Within PBEsol with the coupling to phonons, the lead thorium telluride PbThTe (space group I4/mmm, no. 139) is found to have a γ of 2.59 mJ/(mol K²).

Within r²SCAN+rVV10, the sodium aluminum germanide NaAl5Ge (space group I4/mmm, no. 139) is found to have a density of 3.05 g/cm³, a decomposition energy (negative if stable) of 49 meV atom⁻¹, a cohesive energy of 3.48 eV atom⁻¹ and a DOS at the Fermi level of 0.33 per eV per atom.